Simulation summary

We ran a learned potential (on structures that it relaxed and DFT didn't) on Ca1 Li1 N1 (Pnma, No. 62) (ion: Li, by: vacancy, directions: 1) and found that its activation energy for lithium migration by the vacancy mechanism along the most favourable path, from a machine-learned interatomic potential is 0.00 eV.